Computed values

1. MgCuSi [P4/nmm]: r2SCAN lowest ω_opt(Γ) (< 0 if imaginary) 131.8 cm⁻¹, directionally averaged linear coefficient of thermal expansion (CTE) at 300 K 14.68 ppm/K, mode-averaged Grüneisen parameter at T = 300 K 1.638, molar heat capacity at constant pressure and 300 K 70.20 J/(mol K), entropy at 298.15 K 83.58 J/(mol K)